At the r2SCAN-L level, Sr2N2Cl (space group C2/c, No. 15) shows a conventional cell volume (Z = 4) of 397.4 Å³ and a volume per atom of 19.87 Å³. At the r2SCAN level, KAuCd3 (space group Cmcm) shows a unit-cell volume (Z = 4) of 538.6 Å³. According to r2SCAN, NaLi2Fe3O6 (space group C2/m, No. 12) has a unit cell volume (24 atoms) of 225.1 Å³. At the r2SCAN level, NbInSn (space group P6222, No. 180) shows a cell volume of 416.9 Å³ and a number of atoms in the cell of 18. At the GFN1-xTB (tight binding) level, In7P2As3Sb2 (space group R3m, No. 160) shows a conventional cell volume (hexagonal axes, Z = 3) of 1229 Å³. According to r2SCAN, MgTi7O12 (space group C2/c, No. 15) has a conventional cell volume of 848.0 Å³ and a number of formula units Z of 4. At the PET-OMAD-S (machine-learned potential) level, FeSeS (space group Pmn21, No. 31) shows a cell volume V of 86.45 Å³ and a number of formula units Z of 2. According to r2SCAN, Mn6FeIr2Ga (space group I41md, No. 109) has a unit cell volume of 546.4 Å³, a number of formula units Z of 4 and a volume per atom of 13.66 Å³. At the r2SCAN level, VW (space group Cmmm, No. 65) shows a unit cell volume (Z = 2) of 58.36 Å³. At the HSE06 level, Si (space group R-3m) (remark: doubtful: it relaxed to a cell whose proportions differ from the given one's by over 8%) shows a unit cell volume (hexagonal axes, 9 atoms) of 127.2 Å³ and a volume per atom of 14.13 Å³. At the r2SCAN+rVV10 level, BaCaSi (space group P63mc) shows a volume of the conventional unit cell of 195.6 Å³ and a number of atoms in the cell of 6. At the PET-OMat-S (machine-learned potential) level, Co6ZnGaPb4 (space group P6/mmm, No. 191) shows a cell volume V (12 atoms) of 212.2 Å³. At the r2SCAN+D3(BJ) level, Bi2STeF2 (space group P3m1, No. 156) shows a volume of the conventional unit cell (6 atoms) of 143.7 Å³ and a volume per atom of 23.95 Å³. According to LDA, SnMoS4 (space group P-6m2) has a unit cell volume of 112.5 Å³ and a number of formula units Z of 1. At the HSE06+D3 level, chalcopyrite LiGaTe2 (space group I-42d, No. 122) shows a volume of the unit cell of 446.2 Å³ and a number of atoms in the cell of 16. At the r2SCAN level, LiCuS (space group Cmcm) shows a unit-cell volume (Z = 4) of 177.3 Å³.